{"formula": "W4Nb2TaMo", "sg": "C2/m", "xc": "PBEsol", "volume of the conventional unit cell [Å³]": 258.8, "number of atoms in the cell": 16}
{"formula": "Al3NiPt2Ti2Hf", "sg": "Amm2", "xc": "r2SCAN", "volume of the conventional unit cell (Z = 2) [Å³]": 282.8}
{"formula": "Ga3Pt2Sr3", "sg": "Cmcm", "xc": "r2SCAN", "volume of the conventional unit cell [Å³]": 793.9, "number of atoms in the cell": 32}
{"formula": "Ga2In2P3As", "sg": "Pmm2", "xc": "PET-OMAD-S (machine-learned potential)", "volume of the conventional unit cell (8 atoms) [Å³]": 186.6}
{"formula": "CuO2", "sg": "R-3m", "xc": "r2SCAN+D3(BJ)", "volume of the conventional unit cell (hexagonal axes) [Å³]": 87.07, "number of formula units Z": 3}
{"formula": "MoZrN2", "sg": "P-3m1", "xc": "PBE", "volume of the conventional unit cell (4 atoms) [Å³]": 44.59, "volume per atom [Å³]": 11.15}
{"formula": "Sc2MnNiAu8", "sg": "I4/mmm", "xc": "r2SCAN", "volume of the conventional unit cell [Å³]": 415.5, "number of atoms in the cell": 24}
{"formula": "Zn4CdSSe4", "sg": "R3m", "xc": "PBEsol", "volume of the conventional unit cell (hexagonal axes) [Å³]": 682.9, "number of formula units Z": 3}